crystal; symmetry; theory; result
CsKTa2O6; Fm-3m; LDA; unit cell volume (40 atoms) 514.3 Å³
PdTe2; P-3m1; r²SCAN+rVV10; "unit cell volume 73.38 Å³; number of formula units Z 1"
Pt7Al; Fm-3m; PET-OMAD-S (machine-learned potential); unit cell volume (Z = 4) 473.5 Å³
Cs3CuO; P63/mmc; LDA; "unit cell volume 345.0 Å³; number of formula units Z 2"
tetragonal TaNb3; P4/nmm, no. 129; LDA; "unit cell volume 137.5 Å³; number of formula units Z 2"
tetragonal Sn2Al; I4/mmm, no. 139; PBE; unit cell volume (6 atoms) 145.4 Å³
tetragonal Cu2GaSbSe4; I-42m, no. 121; r²SCAN; "unit cell volume (Z = 2) 388.2 Å³; volume per atom 24.26 Å³"
hexagonal Hf3Ge3N8; P-6, no. 174; PBEsol; "unit cell volume (14 atoms) 203.0 Å³; volume per atom 14.50 Å³"
LiAlTe2; P-3m1; PET-MAD-S 1.6 (machine-learned potential); unit cell volume (Z = 1) 97.44 Å³
CaSrSTe; R3m; PBEsol; "unit cell volume (hexagonal axes) 344.5 Å³; number of atoms in the cell 12"
tetragonal TaSi; I41md, no. 109; HSE06; "unit cell volume (Z = 4) 134.7 Å³; volume per atom 16.84 Å³"
rhombohedral Cd3S2Se; R3m, no. 160; PBEsol; "unit cell volume (hexagonal axes) 928.9 Å³; number of atoms in the cell 36"
monoclinic La6Bi3PSe2; C2/m, no. 12; HSE06; "unit cell volume 768.4 Å³; number of atoms in the cell 24; volume per atom 32.02 Å³"
monoclinic MgAgInGa; Cm, no. 8; LDA; "unit cell volume 161.4 Å³; number of atoms in the cell 8"
monoclinic CuScW2O8; C2/c, no. 15; PBE; "unit cell volume 560.7 Å³; number of formula units Z 4"
orthorhombic Cs2Pb2Br3I3; Cmmm, no. 65; PBEsol; "unit cell volume 897.3 Å³; number of formula units Z 2"